At the HSE06 level, NiPd3Sb2 in No. 36 shows a computed band gap in the presence of spin-orbit coupling of 0.00 eV. According to r2SCAN+rVV10, GaHTe in Cm has a ΔEf of -0.26 eV atom⁻¹. At the r2SCAN+U level, LiNpSb2O8 in Cmmm shows an energy above the hull (EAH) of 50 meV per atom and a ρ of 6.78 g/cm3. According to r²SCAN, BaGaF5 in No. 15 has an energy above the hull (EAH) of 82 meV per atom, a cohesive energy Ec of 4.77 eV atom⁻¹ and a ρ of 4.12 g/cm3.